Q: What does hybrid DFT (HSE06) give for SrScF5 in P-1?
A: The calculated smallest direct gap is 7.868 eV.